Task: estimate the r2SCAN meta-GGA result for Nb2MoO6 in P21/c.
Answer: cell volume V (36 atoms) 419.8 Å³

Q: What does HSE06+D3 give for C12H7O3F in P-1?
A: The cell volume V is 459.5 Å³, the number of atoms in the cell is 46 and the volume per atom is 9.990 Å³.

Q: What does HSEsol give for klockmannite CuSe in P63/mmc?
A: The volume of the conventional unit cell is 233.6 Å³, the number of formula units Z is 6 and the volume per atom is 19.47 Å³.

Task: estimate the optB88-vdW result for Sr2CuO2Cl in R-3m.
Answer: cell volume V (hexagonal axes, 18 atoms) 381.3 Å³

Task: estimate the SevenNet-l3i5 (machine-learned potential) result for Cu2CaO2 in I41/amd.
Answer: unit cell volume 269.9 Å³ and number of atoms in the cell 20

Q: What does MACE-MPA-0 (machine-learned potential) give for V3Mn3Si2 in Pn-3m?
A: The unit cell volume is 187.4 Å³ and the number of atoms in the cell is 16.

Task: estimate the DFT (PBEsol) result for CdTiSi2O7 in C2.
Answer: unit cell volume (Z = 2) 252.4 Å³

Task: estimate the DFT (PBEsol) result for D022 Ga3Nb.
Answer: volume of the unit cell (8 atoms) 124.7 Å³ and volume per atom 15.59 Å³

Q: What does r2SCAN meta-GGA give for Cs3RbTlAl3S8 in C2?
A: The unit-cell volume (32 atoms) is 1020 Å³.

Q: What does PET-OMat-S (machine-learned potential) give for GaAlHf6N in P3m1?
A: The volume of the unit cell is 165.3 Å³, the number of atoms in the cell is 9 and the volume per atom is 18.37 Å³.

Q: What does r2SCAN+rVV10 give for InNi3P5 in Pmn21?
A: The unit-cell volume is 1046 Å³ and the number of formula units Z is 8.

Q: What does DFT (PBEsol) give for PdPtCo2 in P4/mmm?
A: The volume of the conventional unit cell is 102.4 Å³ and the number of formula units Z is 2.

Task: estimate the r2SCAN meta-GGA result for Al6PdY in P4/mmm.
Answer: unit cell volume 149.7 Å³ and number of formula units Z 1

Q: What does r2SCAN meta-GGA give for InGe3N5 in Cc?
A: The conventional cell volume (36 atoms) is 479.2 Å³.

Task: estimate the r2SCAN+rVV10 result for Mn2F5 in C2/c.
Answer: conventional cell volume 363.4 Å³ and number of formula units Z 4

Task: estimate the PET-OMat-S (machine-learned potential) result for Al2CuNi in P4/mmm.
Answer: unit cell volume (Z = 1) 50.29 Å³

Q: What does r2SCAN meta-GGA give for Al3Pd2 in P63/mmc?
A: The volume of the unit cell (10 atoms) is 169.7 Å³.

Q: What does DFT (PBE) give for CaCrO4 in I41/amd?
A: The cell volume V (Z = 4) is 339.9 Å³ and the volume per atom is 14.16 Å³.

Q: What does r2SCAN meta-GGA give for Ti2GeSi3 in Amm2?
A: The unit cell volume is 175.7 Å³ and the number of formula units Z is 2.

Q: What does r2SCAN meta-GGA give for Al4Ru4Co4MnSc3 in P-43m?
A: The unit cell volume (Z = 1) is 219.7 Å³.

Task: estimate the HSE06+D3 result for In2GeS in I-42d.
Answer: unit-cell volume 427.7 Å³ and number of atoms in the cell 16

Task: estimate the r2SCAN meta-GGA result for Pt5MgSi in P4/mmm.
Answer: unit cell volume 108.2 Å³, number of formula units Z 1 and volume per atom 15.46 Å³

Q: What does r2SCAN meta-GGA give for ZnMg3O4 in C2/m?
A: The cell volume V is 149.9 Å³ and the number of formula units Z is 2.

Q: What does r2SCAN+U give for HfCr2Sr3O9 in C2?
A: The cell volume (Z = 2) is 360.3 Å³.

Task: estimate the DFT (PBEsol) result for AlCo in R-3m.
Answer: volume of the conventional unit cell (hexagonal axes, Z = 3) 67.46 Å³ and volume per atom 11.24 Å³

Q: What does PBE+U give for Mn12Gd2As3P4 in P-6?
A: The volume of the conventional unit cell (Z = 1) is 289.0 Å³ and the volume per atom is 13.76 Å³.

Q: What does DFT (PBEsol) give for Sn4CoTh in Cmcm (remark: doubtful: it relaxed to a cell whose proportions differ from the given one's by over 8%)?
A: The cell volume V is 541.2 Å³ and the number of formula units Z is 4.

Task: estimate the MS2 result for Rb2CO3 in P21/c.
Answer: cell volume (24 atoms) 435.4 Å³ and volume per atom 18.14 Å³

Task: estimate the r2SCAN meta-GGA result for MgZn3S2Se2 in R3m.
Answer: unit cell volume (hexagonal axes) 429.2 Å³, number of atoms in the cell 24 and volume per atom 17.89 Å³

Task: estimate the MACE-MPA-0 (machine-learned potential) result for InZnTi in P63/mmc.
Answer: unit cell volume (Z = 2) 105.5 Å³

Task: estimate the r2SCAN meta-GGA result for Pt7Ni5 in P-1.
Answer: volume of the unit cell (12 atoms) 163.4 Å³

Q: What does r2SCAN meta-GGA give for Ni2Sc5 in Ibam?
A: The unit cell volume is 541.2 Å³, the number of formula units Z is 4 and the volume per atom is 19.33 Å³.